DFT results

Sn₇In₂Ba₃ [R3̄m] was studied in DFT-r2SCAN, where its hull distance equals 132 meV/atom, its cohesive energy equals 3.22 eV per atom, its DOS at EF equals 0.41 per eV per atom, its bare linear specific-heat coefficient γb equals 11.6 mJ/(mol K²), its density ρ equals 6.36 g/cc and its energy of formation including the spin-orbit interaction equals -0.410 eV per atom.
CaYRhAg [P4mm] was studied in DFT-r2SCAN, where its hull distance equals 94 meV/atom, its cohesive energy equals 4.12 eV per atom, its DOS at EF equals 0.62 per eV per atom, its bare linear specific-heat coefficient γb equals 5.88 mJ/(mol K²) and its density ρ equals 6.36 g/cc.
SnNi₂Se₃ [P3̄m1] was studied in DFT-r2SCAN, where its hull distance equals 37 meV/atom, its cohesive energy equals 3.71 eV per atom, its DOS at EF equals 0.35 per eV per atom, its bare linear specific-heat coefficient γb equals 4.92 mJ/(mol K²), its density ρ equals 6.79 g/cc and its energy of formation including the spin-orbit interaction equals -0.344 eV per atom.
Within DFT-r2SCAN, TiCu4 [I4/m] is found to have a hull distance of 7 meV/atom, a cohesive energy of 4.14 eV per atom, a DOS at EF of 0.42 per eV per atom, a bare linear specific-heat coefficient γb of 4.95 mJ/(mol K²) and a density ρ of 8.15 g/cc.
Within DFT-r2SCAN, Ir₃Rh₃V₂ [Pmmm] is found to have a hull distance of 8 meV/atom, a cohesive energy of 6.36 eV per atom, a DOS at EF of 0.46 per eV per atom, a bare linear specific-heat coefficient γb of 8.64 mJ/(mol K²), a density ρ of 15.04 g/cc and an energy of formation including the spin-orbit interaction of -0.482 eV per atom.
Within DFT-r2SCAN, Ba6Ag3Ge5 [Cm] is found to have a hull distance of 27 meV/atom, a cohesive energy of 3.43 eV per atom, a DOS at EF of 0.29 per eV per atom, a bare linear specific-heat coefficient γb of 9.5 mJ/(mol K²) and a density ρ of 5.82 g/cc.
CrScGe₂ [Pbam] was studied in DFT-r2SCAN, where its hull distance equals 0.0 meV/atom, its cohesive energy equals 4.33 eV per atom, its DOS at EF equals 0.37 per eV per atom, its bare linear specific-heat coefficient γb equals 3.52 mJ/(mol K²) and its density ρ equals 6.02 g/cc.
YAu2Al3 [C2/m] was studied in DFT-r2SCAN, where its hull distance equals 22 meV/atom, its cohesive energy equals 4.32 eV per atom, its DOS at EF equals 0.30 per eV per atom, its bare linear specific-heat coefficient γb equals 4.26 mJ/(mol K²), its density ρ equals 8.26 g/cc and its energy of formation including the spin-orbit interaction equals -0.727 eV per atom.
Hf₂GeAs₃ [P4̄m2] was studied in DFT-r2SCAN, where its hull distance equals 20 meV/atom, its cohesive energy equals 4.99 eV per atom, its DOS at EF equals 0.31 per eV per atom, its bare linear specific-heat coefficient γb equals 4.44 mJ/(mol K²), its density ρ equals 9.74 g/cc and its energy of formation including the spin-orbit interaction equals -0.785 eV per atom.
Within DFT-r2SCAN, Sn₂Cu₄Sc₃Si₂ [Immm] is found to have a hull distance of 60 meV/atom, a cohesive energy of 4.47 eV per atom, a DOS at EF of 0.19 per eV per atom, a bare linear specific-heat coefficient γb of 5.0 mJ/(mol K²), a density ρ of 6.14 g/cc and an energy of formation including the spin-orbit interaction of -0.515 eV per atom.
Within DFT-r2SCAN, Sr3In2Ga3 [Cmcm] is found to have a hull distance of 44 meV/atom, a cohesive energy of 2.89 eV per atom, a DOS at EF of 0.29 per eV per atom, a bare linear specific-heat coefficient γb of 5.44 mJ/(mol K²) and a density ρ of 5.27 g/cc.
EuNi2 [Fd-3m] was studied in DFT-r2SCAN, where its hull distance equals 0.0 meV/atom, its cohesive energy equals 3.98 eV per atom, its DOS at EF equals 1.25 per eV per atom, its bare linear specific-heat coefficient γb equals 8.85 mJ/(mol K²) and its density ρ equals 9.52 g/cc.